Computed values

crystal	symmetry	functional	remark	energy of mixing from KScSeTe and KScSTe in the R3m structure [meV/atom]
monoclinic Sc3K3Se2STe3	Cm	CAM-B3LYP	doubtful: it includes the strain energy of another functional's geometry	0.642